First-principles data

| Crystal | Space group | System | Functional | Remark | Result |
|---|---|---|---|---|---|
| Ca3In3Ga | C2/m | - | DFT-r2SCAN | - | DOS(EF) 0.42 per eV per atom |
| ZrAgGa2 | P4/mmm | - | PET-OMAD-S (machine-learned potential) | - | Hill shear modulus 47.77 GPa; Young's modulus E in the Hill approximation 124.6 GPa; elastic tensor component C11 144.6 GPa; elastic tensor component C12 91.24 GPa; elastic tensor component C13 82.40 GPa; elastic tensor component C33 151.3 GPa |
| tellurium disulfide (TeS2) | C2 | - | r2SCAN+SOC | - | intrinsic Seebeck coefficient at 600 K 388 μV K⁻¹; intrinsic Seebeck coefficient at 900 K 245 μV K⁻¹ |
| Y3CO2 | Immm | - | DFT-r2SCAN | - | DOS(EF) 0.20 per eV per atom |
| EuV(PO4)2 | C2/m | - | r2SCAN+U | - | V-site Vzz -5.04 ×10²¹ V/m²; V quadrupolar asymmetry parameter ηQ 0.80; magnitude of CQ(V) 6.34 MHz; highest V NQR frequency 1.27 MHz; P-site Vzz -1.65 ×10²¹ V/m²; P quadrupolar asymmetry parameter ηQ 0.26 |
| lithium barium orthophosphate (LiBaPO4) | P31c | hole carriers | r2SCAN+SOC | - | thermopower S with 1e+18 carriers/cm³ at 900 K 829 μV K⁻¹; thermopower S with 1e+19 carriers/cm³ at 900 K 630 μV K⁻¹; thermopower S with 1e+20 carriers/cm³ at 900 K 432 μV K⁻¹; thermopower S with 1e+21 carriers/cm³ at 900 K 237 μV K⁻¹ |
| rhombohedral KNdS2(0001) on rhombohedral SbI3(0001) | - | - | r2SCAN+rVV10 with HSE06 band edges | 4f levels left out | band offset VBM(film) − VBM(substrate) 1.88 eV; band offset CBM(film) − CBM(substrate) 2.77 eV |
| La6MoO12 | R-3 | Mg_{La} defect | r2SCAN with HSE06 band edges | - | no. of unpaired electrons for defect charge +2 1; no. of unpaired electrons for defect charge +1 0.00; no. of unpaired electrons for defect charge -1 0.00 |
| Mo2Ni3Pt4 | C2/m | - | DFT-r2SCAN | - | bare plasma frequency ωpl 3.43 eV; rms Fermi velocity ⟨v_F²⟩^(1/2) 3.22 ×10⁵ m/s; resistivity–mean free path product (ρλ) 15.3 ×10⁻¹⁶ Ω m²; minimum plasma frequency 2.57 eV; largest intraband plasma frequency 3.81 eV; ρλ product along the best axis 12.6 ×10⁻¹⁶ Ω m² |
| CaAg2HfO4 | P42/nnm | - | DFT-r2SCAN | - | magnetization M 0.00 μB per atom |
| potassium bromoplatinite (K2PtBr4) | P4/mmm | (111) surface plane, top layer Br, then K2PtBr2, from the bulk band edges | DFT-HSE06 | - | surface ionization potential (IP) 6.51 eV |
| KAcPtO3 | C2/m | - | r2SCAN shifted to the HSE06 gap | - | refractive index at 589 nm at 6° to the c axis 2.11; refractive index at 589 nm for light polarized almost perpendicular to the bc plane 2.21; index of refraction for b-polarized light (589 nm) 2.35 |